Simulation summary

At the Boltzmann equation in r2SCAN+rVV10 level, In3AgAs2Te2 [P-4m2, #115] (remark: without scattering by electrons) shows a κ_L anisotropy (max/min) at 300 K from the r²SCAN phonon BTE of 2.01, a smallest principal value of the lattice thermal conductivity tensor at 300 K from the Boltzmann transport equation with r²SCAN of 1.30 W/m·K and an average lattice thermal conductivity at 300 K from the Boltzmann transport equation with r2SCAN of 2.17 W/m·K.
According to Boltzmann equation in r2SCAN+rVV10, GaSc2P [Cmcm, #63] (remark: without scattering by electrons; metallic, and in good metals electrons carry most of the heat; the lattice part leaves out scattering by electrons, so may be too high) has a κ_L anisotropy (max/min) at 300 K from the r²SCAN phonon BTE of 3.32, a smallest principal value of the lattice thermal conductivity tensor at 300 K from the Boltzmann transport equation with r²SCAN of 5.10 W/m·K, an average lattice thermal conductivity at 300 K from the Boltzmann transport equation with r2SCAN of 12.16 W/m·K and a mean phonon thermal conductivity κ_ph at 300 K and 20 nm grain size calculated using r2SCAN with van der Waals corrections of 5.02 W/m·K.